{"compound": "cesium copper selenide CsCu3Se2", "space_group": "P-3m1", "method": "HSE06 hybrid DFT", "cell volume V (6 atoms) [Å³]": 188.8}
{"compound": "titanium copper aluminum carbide Ti4CuAlC2", "space_group": "P-6m2", "method": "r2SCAN meta-GGA", "cell volume V [Å³]": 107.1, "number of atoms in the cell": 8}
{"compound": "barium titanium oxide Ba3TiO5", "space_group": "I4/mcm", "method": "r2SCAN+rVV10", "cell volume V [Å³]": 625.0, "number of atoms in the cell": 36}
{"compound": "magnesium scandium oxide MgSc3O", "space_group": "Cmcm", "method": "SevenNet-0 (machine-learned potential)", "remark": "doubtful: it relaxed to a cell whose proportions differ from the given one's by over 8%", "cell volume V [Å³]": 358.2, "number of atoms in the cell": 20}
{"compound": "As3PRu2", "space_group": "Pm", "method": "PET-OMAD-S (machine-learned potential)", "cell volume V [Å³]": 96.15, "number of formula units Z": 1}
{"compound": "lead tin magnesium telluride Pb3SnMgTe5", "space_group": "R3m", "method": "GGA-PBEsol", "cell volume V (hexagonal axes) [Å³]": 944.6, "number of atoms in the cell": 30}
{"compound": "tantalum nitride Ta4N5", "space_group": "I4/m", "method": "r2SCAN+rVV10", "cell volume V (18 atoms) [Å³]": 199.6}
{"compound": "rubidium thallium titanium oxide RbTlTiO3", "space_group": "Cmcm", "method": "r2SCAN meta-GGA", "cell volume V (24 atoms) [Å³]": 460.1}
{"compound": "Hf3ZrO8", "space_group": "P-1", "method": "r2SCAN meta-GGA", "cell volume V [Å³]": 277.7, "number of formula units Z": 2}
{"compound": "B2 caesium bromide", "method": "r2SCAN+rVV10", "cell volume V (Z = 1) [Å³]": 77.34, "volume per atom [Å³]": 38.67}
{"compound": "Ag4HfSTe3", "space_group": "Cm", "method": "GGA-PBEsol", "cell volume V [Å³]": 487.3, "number of atoms in the cell": 18}
{"compound": "Ge3Si", "space_group": "P3m1", "method": "SevenNet-0 (machine-learned potential)", "cell volume V (8 atoms) [Å³]": 181.9, "volume per atom [Å³]": 22.73}
{"compound": "cesium holmium fluoride Cs3Ho2F9", "space_group": "P63/mmc", "method": "HSE06 hybrid DFT", "cell volume V (Z = 2) [Å³]": 682.4}
{"compound": "Nb3Au2", "space_group": "I4/mmm", "method": "r2SCAN meta-GGA", "cell volume V (10 atoms) [Å³]": 176.7, "volume per atom [Å³]": 17.67}
{"compound": "lanthanum chromium vanadium oxide La2CrVO6", "space_group": "P21/c", "method": "r2SCAN meta-GGA", "cell volume V [Å³]": 238.0, "number of atoms in the cell": 20}
{"compound": "B4P3As", "space_group": "Amm2", "method": "GGA-PBEsol", "cell volume V [Å³]": 192.9, "number of formula units Z": 2, "volume per atom [Å³]": 12.05}
{"compound": "potassium sodium europium chloride K2NaEuCl6", "space_group": "R-3m", "method": "r2SCAN+rVV10", "cell volume V (hexagonal axes, Z = 3) [Å³]": 899.7, "volume per atom [Å³]": 29.99}
{"compound": "Cu2In2SO3", "space_group": "Cm", "method": "DFT-LDA", "cell volume V (Z = 2) [Å³]": 226.4}
{"compound": "HfTiC2", "space_group": "Cm", "method": "GGA-PBE", "cell volume V [Å³]": 274.5, "number of formula units Z": 6}
{"compound": "LiO6TiWZn", "space_group": "P-1", "method": "r2SCAN+rVV10", "cell volume V [Å³]": 205.2, "number of formula units Z": 2}
{"compound": "tantalum niobium molybdenum phosphide TaNbMoP3", "space_group": "Amm2", "method": "PET-MAD-S 1.6 (machine-learned potential)", "cell volume V (24 atoms) [Å³]": 368.2}
{"compound": "AlB2-type terbium diboride", "method": "GGA-PBE", "cell volume V (3 atoms) [Å³]": 36.87}
{"compound": "cesium tin phosphide Cs2SnP2", "space_group": "C2/c", "method": "r2SCAN+rVV10", "cell volume V (20 atoms) [Å³]": 725.6, "volume per atom [Å³]": 36.28}
{"compound": "C10H14N3NaO5S", "space_group": "P-1", "method": "r2SCAN+rVV10", "cell volume V (68 atoms) [Å³]": 629.7}
{"compound": "Bi3Cs2RbSSe3Te2", "space_group": "P1", "method": "GGA-PBEsol", "cell volume V (12 atoms) [Å³]": 409.5, "volume per atom [Å³]": 34.12}
{"compound": "O10P2Sr2U", "space_group": "C2/m", "method": "MACE-MPA-0 (machine-learned potential)", "cell volume V [Å³]": 441.1, "number of atoms in the cell": 30}
{"compound": "lanthanum sodium telluride LaNa3Te3", "space_group": "R-3", "method": "GGA-PBEsol", "cell volume V (hexagonal axes) [Å³]": 1458, "number of atoms in the cell": 42}
{"compound": "Ca2Cr2O5", "space_group": "Pbam", "method": "r2SCAN meta-GGA", "remark": "not the ground state", "cell volume V (18 atoms) [Å³]": 209.4}
{"compound": "lithium calcium tin sulfide Li2CaSnS4", "space_group": "I-42m", "method": "r2SCAN meta-GGA", "cell volume V (16 atoms) [Å³]": 344.3}
{"compound": "GeSe2Sn", "space_group": "Pmc21", "method": "r2SCAN+rVV10", "cell volume V [Å³]": 202.4, "number of atoms in the cell": 8}
{"compound": "Sc4NiAl intermetallic", "space_group": "F-43m", "method": "r2SCAN meta-GGA", "cell volume V (96 atoms) [Å³]": 1940}
{"compound": "Ca2Li2MgN4Si", "space_group": "P21/m", "method": "r2SCAN meta-GGA", "cell volume V [Å³]": 229.0, "number of atoms in the cell": 20}